[r²SCAN] 4H-CSi: unit cell volume (Z = 4) = 82.59 Å³
[r2SCAN+rVV10] Be2HgS5Zn2 (space group P21, monoclinic): unit cell volume (Z = 2) = 362.6 Å³
[r²SCAN] Mg3ZnS2Se2 (space group P3m1): unit cell volume (8 atoms) = 188.2 Å³
[GGA-PBEsol] rock-salt AsSn (space group Fm-3m, cubic): unit cell volume = 186.7 Å³, number of atoms in the cell = 8
[GGA-PBEsol] SrAuZn2Ga (space group I4mm): unit cell volume = 202.5 Å³, number of atoms in the cell = 10
[GGA-PBEsol] GeO8Ti3 (space group P2, monoclinic): unit cell volume (12 atoms) = 119.3 Å³
[r²SCAN] YBe3As3 (space group R-3): unit cell volume (hexagonal axes, 42 atoms) = 752.6 Å³
[r²SCAN] Al13Pd7 (space group P3m1, trigonal): unit cell volume (Z = 1) = 321.8 Å³
[GGA-PBE] Mo2P4TaW (space group Pmm2, orthorhombic): unit cell volume = 119.3 Å³, number of atoms in the cell = 8, volume per atom = 14.91 Å³
[GGA-PBEsol] Cl5Fr2OW (space group I4mm, tetragonal): unit cell volume = 540.3 Å³, number of formula units Z = 2
[r²SCAN] Y4Co4Ga (space group C2/m): unit cell volume = 353.5 Å³, number of formula units Z = 2
[GGA-PBEsol] Ag2Al3 (space group P-3m1, trigonal): unit cell volume = 87.59 Å³, number of atoms in the cell = 5
[r2SCAN+rVV10] Al4CdSSb4 (space group R3m, rhombohedral): unit cell volume (hexagonal axes) = 850.8 Å³, number of atoms in the cell = 30
[PET-OMAD-S (machine-learned potential)] AlBAs2 (space group P3m1): unit cell volume = 72.38 Å³, number of formula units Z = 1, volume per atom = 18.10 Å³
[PET-OMat-S (machine-learned potential)] Fe5S4 (space group I4/m): unit cell volume = 236.4 Å³, number of atoms in the cell = 18
[r²SCAN] Al2CaLa (space group Amm2, orthorhombic): unit cell volume (Z = 4) = 420.5 Å³
[GGA-PBEsol] ordered Ge0.5SiSn0.5C (space group P3m1, trigonal): unit cell volume = 92.14 Å³, number of atoms in the cell = 6
[r²SCAN] CN2Nb3 (space group P21, monoclinic): unit cell volume = 129.8 Å³, number of formula units Z = 2, volume per atom = 10.82 Å³
[PET-OMat-S (machine-learned potential)] Al3CuMo2 (space group P63/mmc, hexagonal): unit cell volume = 171.3 Å³, number of atoms in the cell = 12, volume per atom = 14.27 Å³
[GGA-PBEsol] La3LuO9Y2 (space group P3m1, trigonal): unit cell volume = 217.2 Å³, number of atoms in the cell = 15
[r²SCAN] Na2ZrTe3 (space group C2/m): unit cell volume = 722.9 Å³, number of formula units Z = 4
[HSE12s+SOC] FeB2 (space group R-3m): unit cell volume (hexagonal axes, 18 atoms) = 130.1 Å³
[r2SCAN+rVV10] Cu2Mo2O5 (space group Pmma, orthorhombic): unit cell volume (Z = 8) = 912.2 Å³
[PET-OMat-S (machine-learned potential)] Fe3AlGe2 (space group P6/mmm): unit cell volume (6 atoms) = 86.32 Å³, volume per atom = 14.39 Å³